Simulation summary

rock-salt potassium bromide [Fm-3m, no. 225]
functional: PBE+D4
cell volume (Z = 4): 289.8 Å³